According to r²SCAN, Cd2MgSc (space group No. 225) has an absorption cross section per unit volume of a small sphere in water from 400 to 700 nm of 15 μm²/μm³ and an absorption cross section per unit volume of a small sphere in water from 700 to 1350 nm of 6.7 μm²/μm³.